Computed values

Calculations on HfTaO3N [No. 4] (at 600 K) with r²SCAN yield a median mean free path Λ of thermal energy carriers of 22 nm, a median heat-carrier speed of 3.0 km s⁻¹ and a median phonon lifetime (heat-carrying modes) of 6.3 ps. With MACE-MPA-0 (machine-learned potential), we obtain for the Ni-Ag-Zn compound Ni2AgZn [No. 123] (remark: doubtful: it relaxed to a cell whose proportions differ from the given one's by over 8%) a lowest Γ-point phonon frequency excluding acoustic modes (imaginary reported as negative) of 105.5 cm^-1. Calculations on MgTa4Se8 (magnesium tantalum selenide) [No. 194] with r²SCAN yield a mean imaginary part of the interband dielectric function from 800 to 2500 nm of 4.6. With r²SCAN, we obtain for the (11-21) facet of ScFeGe (scandium iron germanide) [No. 189] (2 Ge termination above 2 Sc and, on the other side, Fe termination above Ge) an average surface formation energy of 1.55 J/m² and an azimuthally averaged mean surface stress (tensile > 0) of 0.9 N/m. With r2SCAN+U, we obtain for MgTi4O8 (magnesium titanium oxide) [No. 216] a G of 63.5 GPa, a Young's modulus of elasticity of 163 GPa, a Poisson's ratio of 0.29, a density of 3.74 g/cm3, a modulus of hydrostatic compression of 127 GPa and an AU of 0.34. With r²SCAN, we obtain for α-BaZn2As2 [No. 62] (at 300 K) a third-order force as a percentage of the second-order force for classical thermal displacements of 22, a Γ_4ph as a percentage of Γ_total for heat-carrying phonons of 6 and an off-diagonal contribution to lattice thermal conductivity in percent of 7. With HSE06, we obtain for CsCrSn2Br8 (cesium chromium tin bromide) [No. 2] a calculated band-gap energy of 2.3 eV. Calculations on Mg2Ni12Si7 (magnesium nickel silicide) [No. 174] with r²SCAN yield a ρλ along the worst axis of 22.4 ×10⁻¹⁶ Ω m². Calculations on the Ba-Ir-Zn-In compound BaIrZn2In [No. 123] with r²SCAN yield an electric field gradient Vzz at Ba of -1.34 ×10²¹ V/m², a quadrupole asymmetry parameter for barium of 0.00, a magnitude of e²qQ/h at the Ba site of 7.64 MHz, a highest-frequency Ba NQR line of 3.82 MHz, an electric field gradient Vzz at Zn of -15.4 ×10²¹ V/m² and a quadrupole asymmetry parameter for zinc of 0.07. With r²SCAN, we obtain for CuNiMn4Se8 [F-43m] an electric field gradient Vzz at Cu of 0.00 ×10²¹ V/m², an electric field gradient Vzz at Ni of 0.00 ×10²¹ V/m² and an electric field gradient Vzz at Mn of -0.02 ×10²¹ V/m². Calculations on NaCaAlCl6 [P312] with r2SCAN+rVV10 shifted to the HSE06 gap yield a direct absorption edge (α = 1 μm⁻¹) of 6.20 eV, a calculated excess of the optical onset over the energy gap of 0.27 eV, a direct absorption edge (α = 10 μm⁻¹) of 7.04 eV, a direct absorption coefficient at 589 nm of 0.00 per μm and an ideal PCE at 0.5 μm absorber thickness (direct transitions only) of 0.0 %. Calculations on Be4B6O12S [No. 217] with HSE06 yield a calculated minimum direct band gap of 9.09 eV and a calculated band gap with SOC of 9.07 eV.